{"formula": "VMnCuO4", "sg": "Cmcm, #63", "xc": "PBEsol+DMFT at 600 K", "proportion of states on the magnetic ions at the poorer edge of the DMFT band gap, defined as 0 if the gap is absent or set by a broad band [%]": 1, "DMFT lasting moment m averaged over the Mn sites [μB]": 4.8}
{"formula": "MnB2O4", "sg": "C2/c, #15", "case": "double counting: following, kelvin: 600", "xc": "PBEsol+DMFT at 600 K", "proportion of states on the magnetic ions at the poorer edge of the DMFT band gap, defined as 0 if the gap is absent or set by a broad band [%]": 70, "DMFT lasting moment m averaged over the Mn sites [μB]": 4.9}